Calculated properties

With r²SCAN0, we obtain for monoclinic Ge2Si5As5 (No. 10) a net magnetization of 0.0 μB per atom.
With AM05, we obtain for orthorhombic TiMnFePt (No. 47) (+2.4% uniaxial strain along [001]) a net magnetization of 1.1 μB per atom.